P-type transport in CaBiO<sub>3</sub> (No. 146) was studied in HSE06+SOC, where its Seebeck coefficient at 900 K (doping 1e+18 per cm³) equals 777 μV/K, its Seebeck coefficient at 900 K (doping 1e+19 per cm³) equals 579 μV/K, its Seebeck coefficient at 900 K (doping 1e+20 per cm³) equals 381 μV/K and its Seebeck coefficient at 900 K (doping 1e+21 per cm³) equals 179 μV/K. Dilute-limit Al incorporation in Cu<sub>6</sub>Sn<sub>5</sub> (No. 15) was studied in r²SCAN (remark: it replaces Sn; with a chemical potential of 0.0 eV for the replaced atom), where its heat of solution from its element equals -0.29 eV. ordered Mg<sub>0.5</sub>Hg<sub>0.5</sub>Te (No. 216) was studied in r²SCAN+rVV10, where its net moment equals 0.00 μB/atom. Within r²SCAN, MgHfIrAl (No. 216) is found to have an elastic constant (C11) of 205 GPa, an elastic constant (C12) of 134 GPa and an elastic constant (C44) of 115 GPa. Within r²SCAN+rVV10, RbNaZrBr<sub>6</sub> (No. 163) is found to have an energy of formation of -1.73 eV/atom. The (101) surface of SrMgHf2O6 (P42/nmc) was studied in r²SCAN, where its surface energy equals 1.50 J/m2. La6Al3Se14 (P3) was studied in r²SCAN+rVV10, where its volume equals 26.1 Å³/atom. La<sub>2</sub>ScAu<sub>2</sub> (No. 127) was studied in r²SCAN, where its calculated band gap with spin-orbit coupling equals 0.00 eV. β-Ga2Se3 (Cc) was studied in r²SCAN, where its static permittivity equals 10.5. Within r²SCAN+rVV10, C<sub>7</sub>H<sub>8</sub>ClNO<sub>6</sub> (No. 2) is found to have a calculated least direct gap of 3.85 eV. ReFeB2 (Amm2) (on the lattice of MnFeB2) was studied in HSE06, where its calculated band gap equals 0.00 eV. EuRu<sub>2</sub>GeAs (No. 107) was studied in r²SCAN, where its mean Bader basin volume (Eu) equals 18.9 Å³, its mean Bader basin volume (Ru) equals 18.5 Å³, its mean Bader basin volume (Ge) equals 17.3 Å³ and its mean Bader basin volume (As) equals 19.0 Å³. Within r²SCAN, Sc<sub>4</sub>Nb<sub>6</sub>Ge<sub>5</sub>As (No. 8) (close pair) is found to have a density of states within about 0.4 eV of the Fermi level of 0.499 states/eV per atom and an interaction energy of the pair (negative for attraction) of -0.175 eV. TiCu<sub>3</sub>Al<sub>4</sub> (No. 123) was studied in SevenNet-l3i5 (machine-learned potential) (remark: doubtful: it relaxed to a cell whose proportions differ from the given one's by over 8%), where its lowest optical phonon at the zone centre (negative if imaginary) equals 35.48 cm⁻¹. Within r²SCAN+U+rVV10, CsPbCrCl6 (P312) is found to have an electron density of states mass of 10 m_e, an effective density of conduction states at 300 K of 8.5e+20 per cm³, a distance to the next conduction band of its spin of 0.00 eV, a hole density of states mass of 20 m_e, an effective density of valence states at 300 K of 2.2e+21 per cm³ and a distance to the next valence band of its spin of 0.06 eV. Within r²SCAN, barium pyrovanadate (No. 2) is found to have an electronic permittivity of 3.41, a lowest optical vibration at Γ of 38 cm⁻¹ and a highest vibration at Γ, with the longitudinal shift of 954 cm⁻¹.